Computed values

formula	symmetry	functional	Sommerfeld coefficient γ [mJ/(mol K²)]
ScZrRh2	P4/mmm	PBEsol+DMFT	7.616